Calculated properties

r2SCAN gives Co2BaGe2 (space group I4/mmm, no. 139) a d ln M/d ln V of 1.64 and a bulk modulus of elasticity of 56.7 GPa.
r2SCAN predicts that Ir5CoMg2B2 (space group P4/mbm, no. 127) has a d ln M/d ln V of 0.24 and a bulk modulus of elasticity of 237 GPa.
r2SCAN predicts that RhFeZr2 (space group P4/mmm, no. 123) has a d ln M/d ln V of 2.64 and a bulk modulus of elasticity of 149 GPa.
r2SCAN predicts that Ni2MnS4 (space group Imma) has a d ln M/d ln V of 2.21 and a bulk modulus of elasticity of 81.9 GPa.
r2SCAN gives Ag2Mg3Ba4 (space group C2/m, no. 12) a d ln M/d ln V of 1.40 and a bulk modulus of elasticity of 15.8 GPa.
r2SCAN gives Ti4SiBi2 (space group I4/mcm, no. 140) a d ln M/d ln V of 3.65 and a bulk modulus of elasticity of 86.0 GPa.
r2SCAN predicts that MnVSrP2 (space group I-4m2, no. 119) has a d ln M/d ln V of 0.85 and a bulk modulus of elasticity of 62.1 GPa.
r2SCAN+rVV10 predicts that Bi2InBa7O2 (space group I4/mmm, no. 139) has a d ln M/d ln V of 0.82 and a bulk modulus of elasticity of 35.6 GPa.
r2SCAN predicts that Ti3TaIn2 (space group P4/mmm) has a d ln M/d ln V of 8.62 and a bulk modulus of elasticity of 110 GPa.
r2SCAN gives CoRh2 (space group Cm) a d ln M/d ln V of 1.45 and a bulk modulus of elasticity of 241 GPa.
r2SCAN predicts that TiCr6Mn2 (space group C2/m) has a d ln M/d ln V of 1.70 and a bulk modulus of elasticity of 75.8 GPa.
r2SCAN gives Pt5MnAs (space group P4/mmm, no. 123) a d ln M/d ln V of 0.24 and a bulk modulus of elasticity of 209 GPa.